First-principles data

We ran r2SCAN on CoNiY(013) (No. 74) and found that its E_vac − EF is 3.51 eV.
When interstitial Cu in příbramite (CuSbSe2) (Pnma) (in the growth that favours it most) is calculated with r2SCAN+rVV10 with HSE06 band edges (remark: further charges may be stable), the defect formation energy at mid-gap is 0.79 eV.
We ran r2SCAN on LuNaS₂(0001) (No. 166) (top layer half a layer of Na, then S, from the bulk band edges) and found that its surface IP is 3.09 eV.
When Cd₂Mg₄Se₅Te (No. 1) is calculated with PBEsol, the vL (polycrystal) is 3.937 km/s, the speed of sound (shear waves, polycrystal) is 1.823 km/s and the Debye temperature (elastic) is 201.7 K.
When Cu₆MgSc₅ (No. 71) is calculated with r2SCAN, the K0 is 90 GPa.
We ran r2SCAN on C₂MoN₄RuTa₄ (No. 8) and found that its atomic volume is 11.5 Å^3/atom.
When CuMnSc₂Si₄ (No. 38) ((001) in-plane biaxial strain of -1.2%) is calculated with PBEsol, the D(E) averaged from about 0.2 eV below to about 0.2 eV above EF is 0.520 states/eV per atom, the strain energy is 4.586 meV atom⁻¹ and the direction-averaged in-plane stress σip (positive for tension) is -4.180 GPa.
We ran r2SCAN on CoRhSb₂ (No. 164) and found that its K0 is 126 GPa.